Sr4Ir6O19 (No. 197) / r2SCAN / wavenumber shift per unit pressure of the highest-lying mode: 5.4 cm-1/GPa / −∂ln ν/∂ln V for the topmost phonon mode: 0.85 / bulk modulus: 113 GPa
Hf2CO (No. 141) / r2SCAN / intrinsic resistivity at 300 K: 22.1 micro-ohm cm
Ho2Fe3Si5 (P4/mnc) / r2SCAN (remark: 4f levels left out) / calculated energy band gap: 0.00 eV
Cu2Al2TeSe3 (No. 5), Co(Cu) / r2SCAN with HSE06 band edges (remark: further charges may be stable) / no. of unpaired electrons for defect charge +1: 3 / no. of unpaired electrons for defect charge 0: 2